## Ti2V4O9 (P-3c1), at 300 K
r²SCAN+U results
lattice thermal conductivity along the a axis: 16 W/m·K
lattice contribution to the b-axis thermal conductivity: 16 W/m·K
c-axis lattice thermal conductivity: 14 W/m·K

## InP₂S₆ (R3, no. 146), at 300 K
r²SCAN+rVV10 results
remark: metallic, and in good metals electrons carry most of the heat; the lattice part leaves out scattering by electrons, so may be too high
lattice heat conductivity: 2.4 W/m·K
isotopically pure lattice thermal conductivity: 2.5 W/m·K
lattice thermal conductivity of a polycrystal with 100 nm grains: 1.6 W/m·K
lattice contribution to the thermal diffusivity: 1.5 mm²/s
isochoric heat capacity per unit volume: 1.58 MJ/(m³ K)
specific-heat-weighted anharmonic phonon linewidth in percent of frequency: 2.3

## Ba₃Mn₂HfO₉ (P6₃/mmc, no. 194), at 300 K
r²SCAN+U results
lattice thermal conductivity along the a axis: 6.0 W/m·K
lattice contribution to the b-axis thermal conductivity: 6.0 W/m·K
c-axis lattice thermal conductivity: 6.7 W/m·K

## SrCaZnP₂ (Cmc2₁, no. 36), at 300 K
r²SCAN results
lattice heat conductivity: 2.4 W/m·K
isotopically pure lattice thermal conductivity: 2.4 W/m·K
lattice thermal conductivity of a polycrystal with 100 nm grains: 1.8 W/m·K
lattice contribution to the thermal diffusivity: 1.5 mm²/s
isochoric heat capacity per unit volume: 1.57 MJ/(m³ K)
specific-heat-weighted anharmonic phonon linewidth in percent of frequency: 2.0

## LaPS₄ (I4₁/acd, no. 142), at 300 K
r²SCAN+rVV10 results
lattice heat conductivity: 2.3 W/m·K
isotopically pure lattice thermal conductivity: 2.3 W/m·K
lattice thermal conductivity of a polycrystal with 100 nm grains: 1.3 W/m·K
lattice contribution to the thermal diffusivity: 1.6 mm²/s
isochoric heat capacity per unit volume: 1.45 MJ/(m³ K)
specific-heat-weighted anharmonic phonon linewidth in percent of frequency: 1.9

## Zn₄MnSe₄S (Imm2, no. 44), at 300 K
r²SCAN results
lattice thermal conductivity along the a axis: 14 W/m·K
lattice contribution to the b-axis thermal conductivity: 11 W/m·K
c-axis lattice thermal conductivity: 13 W/m·K

## Ruddlesden–Popper Nd₂Ti₂O₅S₂, at 300 K
r²SCAN results
lattice heat conductivity: 5.1 W/m·K
isotopically pure lattice thermal conductivity: 5.1 W/m·K
lattice thermal conductivity of a polycrystal with 100 nm grains: 3.9 W/m·K
lattice contribution to the thermal diffusivity: 2.3 mm²/s
isochoric heat capacity per unit volume: 2.17 MJ/(m³ K)
specific-heat-weighted anharmonic phonon linewidth in percent of frequency: 3.9

## CaZn(CO₃)₂ (R3̄, no. 148), at 600 K
r²SCAN results
lattice thermal conductivity along the a axis: 2.5 W/m·K
lattice contribution to the b-axis thermal conductivity: 2.5 W/m·K
c-axis lattice thermal conductivity: 2.1 W/m·K